Simulation summary

rhombohedral Bi1 Sb4 Y5 (R-3m); r2SCAN+rVV10; unscreened Drude plasma energy: 2.20 eV; smallest eigenvalue of the unscreened plasma frequency tensor: 2.11 eV; lowest plasmon energy: 14.96 eV; opaque-surface solar absorptance α_sol: 60 %; luminous transmittance of a 10 nm thick film: 35 %; width of the hyperbolic region: 0.00 eV
Zr2RhPt5 (Pbam); r2SCAN; unscreened Drude plasma energy: 3.50 eV; smallest eigenvalue of the unscreened plasma frequency tensor: 3.41 eV; lowest plasmon energy: 12.90 eV; opaque-surface solar absorptance α_sol: 45 %; luminous transmittance of a 10 nm thick film: 15 %; width of the hyperbolic region: 0.00 eV